PET-MAD-S 1.6 (machine-learned potential) run on cubic NbTiMo2 (space group Fm-3m) finished: longitudinal wave velocity of the polycrystalline aggregate = 4.899 km/s, vt (polycrystal) = 2.165 km/s, Debye temperature from elastic constants = 285.7 K
r2SCAN run on Hf2ZrN (space group Cmmm) finished: crystal density = 10.87 g/cm^3, cohesive energy = 6.84 eV/atom, DOS(EF) = 0.40 per eV per atom
HSEsol run on tetragonal CuCd2InSe4 (space group I-42m) finished: net magnetic moment μ = 0.00 μ_B/atom
r²SCAN+rVV10 run on rhombohedral K4HgSb2 (space group R-3m) (remark: without LO-TO splitting) finished: highest phonon wavenumber at q = 0 (without LO–TO splitting) = 192 1/cm